Computed values

monoclinic ThB$_{12}$H$_{12}$ in Cc; r²SCAN; incompressibility 14 GPa